[r2SCAN] rhombohedral LaNiIr2Al4 (R-3m): field gradient Vzz (La) = -1.15 ×10²¹ V/m², field gradient's asymmetry (La) = 0.00, quadrupole coupling size (La) = 5.74 MHz, highest NQR line (La) = 1.23 MHz, field gradient Vzz (Ni) = 1.24 ×10²¹ V/m², field gradient's asymmetry (Ni) = 0.00